DFT results

NbWGe4 in P4/mmm by r²SCAN => unit cell volume (6 atoms) 93.65 Å³, volume per atom 15.61 Å³
V2O5 in I4/mmm, No. 139 by GGA-PBEsol => unit cell volume (Z = 2) 212.3 Å³
Li5H4F in R-3m, No. 166 by r²SCAN+D3(BJ) => unit cell volume (hexagonal axes) 231.8 Å³, number of formula units Z 3
Y2Ni4InSi3 in P-4m2, No. 115 by r²SCAN => unit cell volume (10 atoms) 157.5 Å³
SiTe2 in P-3m1, No. 164 by vdW-DF-cx => unit cell volume 80.37 Å³, number of atoms in the cell 3, volume per atom 26.79 Å³
CaAl2P2 in P63/mmc by r²SCAN => unit cell volume (Z = 2) 213.4 Å³
antifluorite Rb2O by HSE => unit cell volume 310.8 Å³, number of formula units Z 4
Si by PET-OMat-S (machine-learned potential) => unit cell volume 163.4 Å³, number of atoms in the cell 8
Ga5RuO4 in P-1, No. 2 by r²SCAN => unit cell volume 694.8 Å³, number of atoms in the cell 60
AgCuAl2Se4 in Amm2, No. 38 by r²SCAN+D4 => unit cell volume 364.7 Å³, number of formula units Z 2, volume per atom 22.80 Å³
RbCrCl3 in P21/c, No. 14 by r²SCAN+rVV10 => unit cell volume 511.8 Å³, number of atoms in the cell 20, volume per atom 25.59 Å³
LiCr4Mo(CO)20(C2HNF2)3(CN)F2 in P1, No. 1 by r²SCAN+rVV10 => unit cell volume (68 atoms) 904.4 Å³